formula, space group, functional, result
SrNi2Mg3 intermetallic, P6/mmm, DFT (PBEsol), conventional cell volume (6 atoms) 120.8 Å³; volume per atom 20.13 Å³
Na2(OH)Cl, P21/m, r2SCAN meta-GGA, conventional cell volume (Z = 2) 150.6 Å³; volume per atom 15.06 Å³
Nb3B2 (niobium boride), P4/mbm, DFT-LDA, conventional cell volume 122.1 Å³; number of atoms in the cell 10; volume per atom 12.21 Å³
Mg2NbN3 (magnesium niobium nitride), C2/c, r2SCAN meta-GGA, conventional cell volume 294.2 Å³; number of atoms in the cell 24; volume per atom 12.26 Å³
LaBiHI2, P-3m1, r2SCAN meta-GGA, conventional cell volume 337.2 Å³; number of atoms in the cell 10
BaRhSi, P213, CHGNet 0.3.0 (machine-learned potential), conventional cell volume 297.9 Å³; number of atoms in the cell 12
HgZn3STe3, R3m, r2SCAN+SOC, conventional cell volume (hexagonal axes) 666.8 Å³; number of formula units Z 3
LaTiTaNbO8, P2, DFT (PBEsol), conventional cell volume (12 atoms) 148.9 Å³; volume per atom 12.41 Å³
SnSi2CGe2, P3m1, DFT (PBE), conventional cell volume (6 atoms) 121.2 Å³; volume per atom 20.20 Å³
VReS2Te2, Pm, PBE+D3(BJ), conventional cell volume (12 atoms) 242.0 Å³
La3Pt4Zn4, Immm, r2SCAN meta-GGA, conventional cell volume (Z = 2) 449.3 Å³; volume per atom 20.42 Å³
Si8C8H3, P63, r2SCAN meta-GGA, conventional cell volume (Z = 4) 791.9 Å³
In3Al2BSb6, P3m1, DFT (PBEsol), conventional cell volume 360.1 Å³; number of formula units Z 1
In2TiSe3, P21/m, r2SCAN+rVV10, conventional cell volume 296.7 Å³; number of formula units Z 2
Cd2PI, Pna21, r2SCAN meta-GGA, conventional cell volume 517.1 Å³; number of atoms in the cell 16
Ba6IrMn5O18 (barium iridium manganese oxide), P3m1, PBE+U, conventional cell volume 405.9 Å³; number of atoms in the cell 30; volume per atom 13.53 Å³